{"formula": "Hf3C2As", "sg": "P63/mmc", "case": "(0001) surface", "xc": "DFT-r2SCAN", "adsorption energy of F by r2SCAN [eV]": -2.825}
{"formula": "TiAu", "sg": "Cmcm", "case": "(111)-oriented surface", "xc": "DFT-r2SCAN", "adsorption energy of F by r2SCAN [eV]": -1.96}